Simulation summary

Compound; Space group; Theory; Result
LiBaF3; Pm-3m; PBE; cell volume (Z = 1) 65.70 Å³
B2F4; P21/c; HSE06+D3; cell volume (Z = 2) 167.5 Å³
Zn5AgSi; P4/mmm; PBEsol; "cell volume 107.8 Å³; number of formula units Z 1; volume per atom 15.39 Å³"
BiCuTe2; R3m; PBEsol; cell volume (hexagonal axes, 12 atoms) 351.2 Å³
Al5GaP5As; Pmm2; PBEsol; "cell volume 249.4 Å³; number of formula units Z 1"
Lu3ScAu4Sn4; P-43m; r2SCAN+rVV10; "cell volume 279.7 Å³; number of atoms in the cell 12"
MgZnPt6; Fm-3m; r2SCAN; cell volume (32 atoms) 478.8 Å³
ω-Ta; P6/mmm; r2SCAN; cell volume (3 atoms) 55.22 Å³
BaRh2GaP; Fmm2; r2SCAN+D3(BJ)-ATM+SOC; cell volume (20 atoms) 408.0 Å³
RuCo4Cu3; Pmmm; PBEsol; cell volume (Z = 1) 89.77 Å³
MoSi2; P4/mmm; MACE-MPA-0 (machine-learned potential); cell volume (3 atoms) 47.45 Å³
galena (PbS); Fm-3m; PBE; "cell volume 215.4 Å³; number of formula units Z 4"
In2Ga3BN6; Pmm2; PET-MAD-S 1.6 (machine-learned potential); "cell volume 139.0 Å³; number of atoms in the cell 12"
Lu5Cr19C6; Cmmm; PBE; cell volume (60 atoms) 752.4 Å³
Ru12Al2Ge; I4/m; PBEsol; "cell volume (30 atoms) 405.0 Å³; volume per atom 13.50 Å³"
InGa4AlAs6; P3m1; GFN1-xTB (tight binding); cell volume (12 atoms) 285.1 Å³
BaSrO2; P4/mmm; r2SCAN; "cell volume 77.52 Å³; number of atoms in the cell 4; volume per atom 19.38 Å³"
CuScTi11O24; P-1; r2SCAN+U; cell volume (Z = 2) 850.3 Å³
SrCuSF; P4/nmm; r2SCAN+rVV10; "cell volume (Z = 2) 132.0 Å³; volume per atom 16.50 Å³"
TiW2N; P4/nmm; r2SCAN; "cell volume 103.6 Å³; number of atoms in the cell 8"
Ni2In3; P-3m1; PET-MAD-S 1.6 (machine-learned potential); "cell volume 87.47 Å³; number of atoms in the cell 5"
SrCa2PbO; P4/mmm; WC; "cell volume 119.2 Å³; number of formula units Z 1"
TiSi3O8; P3m1; LDA; cell volume (Z = 1) 219.8 Å³
MgHg3SO3; P3m1; PBEsol; cell volume (Z = 1) 146.8 Å³
C2H12Ga2N2; P2_1/c; r2SCAN+D4; "cell volume 339.3 Å³; number of atoms in the cell 36; volume per atom 9.426 Å³"
Ta6AlGaP; P-6; r2SCAN+D3(BJ); cell volume (Z = 1) 147.3 Å³
Cs4BiTaCl12; P-3m1; PBEsol; cell volume (Z = 1) 588.7 Å³
CoNi4Pt; Cmmm; r2SCAN; "cell volume 138.0 Å³; number of atoms in the cell 12"
rock-salt magnesium selenide; -; PBEsol; cell volume (8 atoms) 161.7 Å³
NbZn2Al; P4/mmm; HSE06; cell volume (Z = 1) 60.67 Å³
W4S5Se3; Cm; PET-MAD-S 1.6+D3(BJ) (machine-learned potential); "cell volume 454.7 Å³; number of atoms in the cell 24"
Ba5Mn5O14; P-3m1; PBE+U; "cell volume 352.8 Å³; number of formula units Z 1; volume per atom 14.70 Å³"